Calculated properties

[revPBE+D3] cubic spinel cadmium chromite: conventional cell volume (Z = 8) = 642.9 Å³